First-principles data

* Li₂BiIO₅ in P2₁2₁2₁: r²SCAN total magnetic moment per atom 0.00 μB/atom
* MnIr₃ in Pm3̄m: r²SCAN L* 85, CIELAB a* 2, CIE b* -2, chroma (C*ab) 3
* KFe₂S₃ in Cmcm, temperature: 300 K: r²SCAN median mean free path of heat-carrying phonons 5.7 nm, κ-weighted median phonon speed 2.3 km s⁻¹, median τ of heat-carrying phonons 2.2 ps
* Sr2CaRuO6 in I4/m: PBEsol+DMFT largest local d moment surviving at long times in the paramagnet 1.448 Bohr magnetons, largest equal-time local magnetic moment of any d shell 2.103 Bohr magnetons
* Pb₃SSe₂ in C2/m, ordered, space group C2/m: r²SCAN (remark: doubtful) harmonic average of the effective mass of holes over crystal directions 0.141 m_0
* Pb₂InNpO₈ in Cmmm: r²SCAN Np spin moment magnitude (with SOC) 1.09 Bohr magnetons
* α-manganese sulfide: r²SCAN cohesive energy (Ec) 4.16 eV/atom; vs measured: cohesive energy = 4.03 eV per atom
* Co₂PtNi in Amm2, -1.5% (100) biaxial strain: SevenNet-l3i5 (machine-learned potential) E_strain 7.266 meV atom⁻¹, mean in-plane stress (negative in compression) -6.649 GPa
* BiGeTe₃ in C2/m: r2SCAN+rVV10 Te a-axis RMS displacement at 298 K 0.123 Å, u_rms(Te) along b at 298 K 0.115 Å, rms displacement of Te along c at 298 K 0.124 Å
* Zr2TiSnO8 in P2, electrons: HSE06 + SOC maximum S²σ/τ at room temperature 16 ×10¹⁰ W/(m K² s), maximum S²σ/τ at 600 K 30 ×10¹⁰ W/(m K² s), maximum S²σ/τ at 900 K 36 ×10¹⁰ W/(m K² s)
* SrSbF₇ in P1̄: r²SCAN static dielectric constant κ 5.4
* Ba₂SnAs₂ in P2₁/c: r2SCAN+rVV10 shifted to the HSE06 gap refractive index n (λ → ∞) 3.48, high-frequency dielectric constant 12.1, refractive index at a wavelength of 589 nm 3.59, Δn (long-wavelength limit) 0.249, 589 nm birefringence 0.744, direct absorption onset at α = 1 μm⁻¹ 0.96 eV